Li$_2$GaAlSe$_4$ (space group I-4) by r2SCAN => √⟨u_c²⟩ of Li at 298 K 0.160 Å, rms displacement of Li perpendicular to c at 298 K 0.145 Å, √⟨u_c²⟩ of Ga at 298 K 0.105 Å, rms displacement of Ga perpendicular to c at 298 K 0.109 Å, √⟨u_c²⟩ of Al at 298 K 0.104 Å, rms displacement of Al perpendicular to c at 298 K 0.107 Å
dimolybdenum trioxide (space group R-3c) by r2SCAN+U => √⟨u_c²⟩ of Mo at 298 K 0.058 Å, rms displacement of Mo perpendicular to c at 298 K 0.059 Å, √⟨u_c²⟩ of O at 298 K 0.075 Å, rms displacement of O perpendicular to c at 298 K 0.072 Å
Ba$_6$SrZr(BO$_3$)$_6$ (space group R-3) by r2SCAN => √⟨u_c²⟩ of B at 298 K 0.083 Å, rms displacement of B perpendicular to c at 298 K 0.087 Å, √⟨u_c²⟩ of O at 298 K 0.098 Å, rms displacement of O perpendicular to c at 298 K 0.106 Å
Sr$_3$MnTi$_2$O$_9$ (space group P-3m1) by r2SCAN+U => √⟨u_c²⟩ of O at 298 K 0.084 Å, rms displacement of O perpendicular to c at 298 K 0.084 Å
Ca3In2P4 (space group Pnnm) by r2SCAN => rms displacement u$_{rms}$ of P along [100] at T = 298 K 0.106 Å, root-mean-square displacement of phosphorus atoms along b at 298 K 0.087 Å, √⟨u_c²⟩ of P at 298 K 0.083 Å
SnAs$_2$O$_4$ (space group P2$_1$/c) by r2SCAN => rms displacement u$_{rms}$ of O along [100] at T = 298 K 0.136 Å, root-mean-square displacement of oxygen atoms along b at 298 K 0.140 Å, √⟨u_c²⟩ of O at 298 K 0.154 Å
Sr$_2$InWO$_6$ (space group P2$_1$/c) by r2SCAN+U => rms displacement u$_{rms}$ of Sr along [100] at T = 298 K 0.083 Å, root-mean-square displacement of strontium atoms along b at 298 K 0.089 Å, √⟨u_c²⟩ of Sr at 298 K 0.085 Å, rms displacement u$_{rms}$ of In along [100] at T = 298 K 0.060 Å, root-mean-square displacement of indium atoms along b at 298 K 0.062 Å, √⟨u_c²⟩ of In at 298 K 0.061 Å
alpha-pentatantalum trisilicide (space group I4/mcm) by r2SCAN => √⟨u_c²⟩ of Ta at 298 K 0.058 Å, rms displacement of Ta perpendicular to c at 298 K 0.052 Å, √⟨u_c²⟩ of Si at 298 K 0.078 Å, rms displacement of Si perpendicular to c at 298 K 0.058 Å
SmZrF$_7$ (space group P2$_1$) by r2SCAN => rms displacement u$_{rms}$ of F along [100] at T = 298 K 0.150 Å, root-mean-square displacement of fluorine atoms along b at 298 K 0.155 Å, √⟨u_c²⟩ of F at 298 K 0.123 Å
Co(H$_2$PO$_4$)$_2$·2H$_2$O (space group P2$_1$/c) by r2SCAN+U+rVV10 => rms displacement u$_{rms}$ of Co along [100] at T = 298 K 0.093 Å, root-mean-square displacement of cobalt atoms along b at 298 K 0.085 Å, √⟨u_c²⟩ of Co at 298 K 0.089 Å, rms displacement u$_{rms}$ of H along [100] at T = 298 K 0.162 Å, root-mean-square displacement of hydrogen atoms along b at 298 K 0.162 Å, √⟨u_c²⟩ of H at 298 K 0.154 Å
CaPdTeO$_6$ (space group P-31c) by r2SCAN => √⟨u_c²⟩ of O at 298 K 0.089 Å, rms displacement of O perpendicular to c at 298 K 0.079 Å
chalcopyrite GaAlN$_2$ by r2SCAN => √⟨u_c²⟩ of Ga at 298 K 0.058 Å, rms displacement of Ga perpendicular to c at 298 K 0.057 Å, √⟨u_c²⟩ of Al at 298 K 0.057 Å, rms displacement of Al perpendicular to c at 298 K 0.057 Å, √⟨u_c²⟩ of N at 298 K 0.061 Å, rms displacement of N perpendicular to c at 298 K 0.060 Å
defect chalcopyrite manganese gallium sulfide by r2SCAN => √⟨u_c²⟩ of Mn at 298 K 0.124 Å, rms displacement of Mn perpendicular to c at 298 K 0.106 Å, √⟨u_c²⟩ of Ga at 298 K 0.098 Å, rms displacement of Ga perpendicular to c at 298 K 0.102 Å, √⟨u_c²⟩ of S at 298 K 0.106 Å, rms displacement of S perpendicular to c at 298 K 0.103 Å
BaNi(SeO$_3$)$_2$ (space group C2/c) by r2SCAN+U => rms displacement u$_{rms}$ of Ba along [100] at T = 298 K 0.114 Å, root-mean-square displacement of barium atoms along b at 298 K 0.119 Å, √⟨u_c²⟩ of Ba at 298 K 0.096 Å, rms displacement u$_{rms}$ of Ni along [100] at T = 298 K 0.170 Å, root-mean-square displacement of nickel atoms along b at 298 K 0.087 Å, √⟨u_c²⟩ of Ni at 298 K 0.106 Å
VPt$_8$ (space group I4/mmm) by r2SCAN => √⟨u_c²⟩ of V at 298 K 0.072 Å, rms displacement of V perpendicular to c at 298 K 0.076 Å, √⟨u_c²⟩ of Pt at 298 K 0.067 Å, rms displacement of Pt perpendicular to c at 298 K 0.066 Å
K2CrOF5 (space group Cmcm) by r2SCAN+U => rms displacement u$_{rms}$ of O along [100] at T = 298 K 0.233 Å, root-mean-square displacement of oxygen atoms along b at 298 K 0.133 Å, √⟨u_c²⟩ of O at 298 K 0.195 Å, rms displacement u$_{rms}$ of F along [100] at T = 298 K 0.174 Å, root-mean-square displacement of fluorine atoms along b at 298 K 0.180 Å, √⟨u_c²⟩ of F at 298 K 0.162 Å
Sr$_2$Ca(BO$_3$)$_2$ (space group C2/m) by r2SCAN => rms displacement u$_{rms}$ of B along [100] at T = 298 K 0.073 Å, root-mean-square displacement of boron atoms along b at 298 K 0.077 Å, √⟨u_c²⟩ of B at 298 K 0.082 Å, rms displacement u$_{rms}$ of O along [100] at T = 298 K 0.089 Å, root-mean-square displacement of oxygen atoms along b at 298 K 0.091 Å, √⟨u_c²⟩ of O at 298 K 0.111 Å
GaSiS3 (space group P-31m) by r2SCAN+rVV10 => √⟨u_c²⟩ of Ga at 298 K 0.153 Å, rms displacement of Ga perpendicular to c at 298 K 0.095 Å, √⟨u_c²⟩ of Si at 298 K 0.124 Å, rms displacement of Si perpendicular to c at 298 K 0.081 Å, √⟨u_c²⟩ of S at 298 K 0.130 Å, rms displacement of S perpendicular to c at 298 K 0.087 Å
Mn3Fe2Ge3 (space group P63/mcm) by r2SCAN => √⟨u_c²⟩ of Mn at 298 K 0.091 Å, rms displacement of Mn perpendicular to c at 298 K 0.090 Å, √⟨u_c²⟩ of Fe at 298 K 0.066 Å, rms displacement of Fe perpendicular to c at 298 K 0.080 Å, √⟨u_c²⟩ of Ge at 298 K 0.081 Å, rms displacement of Ge perpendicular to c at 298 K 0.074 Å
Mg$_3$Al$_2$N$_4$ (space group C2/c) by r2SCAN => rms displacement u$_{rms}$ of N along [100] at T = 298 K 0.072 Å, root-mean-square displacement of nitrogen atoms along b at 298 K 0.063 Å, √⟨u_c²⟩ of N at 298 K 0.067 Å
caesium guanidinate (space group Pnma) by r2SCAN+rVV10 => rms displacement u$_{rms}$ of Cs along [100] at T = 298 K 0.155 Å, root-mean-square displacement of cesium atoms along b at 298 K 0.135 Å, √⟨u_c²⟩ of Cs at 298 K 0.153 Å, rms displacement u$_{rms}$ of C along [100] at T = 298 K 0.147 Å, root-mean-square displacement of carbon atoms along b at 298 K 0.119 Å, √⟨u_c²⟩ of C at 298 K 0.141 Å
potassium yttrium diphosphate (space group P2$_1$/c) by r2SCAN => rms displacement u$_{rms}$ of K along [100] at T = 298 K 0.170 Å, root-mean-square displacement of potassium atoms along b at 298 K 0.210 Å, √⟨u_c²⟩ of K at 298 K 0.159 Å, rms displacement u$_{rms}$ of Y along [100] at T = 298 K 0.092 Å, root-mean-square displacement of yttrium atoms along b at 298 K 0.078 Å, √⟨u_c²⟩ of Y at 298 K 0.094 Å
barium zinc oxide (space group P3$_1$21) by r2SCAN => √⟨u_c²⟩ of Ba at 298 K 0.093 Å, rms displacement of Ba perpendicular to c at 298 K 0.099 Å, √⟨u_c²⟩ of Zn at 298 K 0.087 Å, rms displacement of Zn perpendicular to c at 298 K 0.088 Å, √⟨u_c²⟩ of O at 298 K 0.107 Å, rms displacement of O perpendicular to c at 298 K 0.110 Å
Cs$_2$Li$_3$GaO$_4$ (space group Ibam) by r2SCAN => rms displacement u$_{rms}$ of Ga along [100] at T = 298 K 0.076 Å, root-mean-square displacement of gallium atoms along b at 298 K 0.078 Å, √⟨u_c²⟩ of Ga at 298 K 0.100 Å, rms displacement u$_{rms}$ of O along [100] at T = 298 K 0.092 Å, root-mean-square displacement of oxygen atoms along b at 298 K 0.094 Å, √⟨u_c²⟩ of O at 298 K 0.117 Å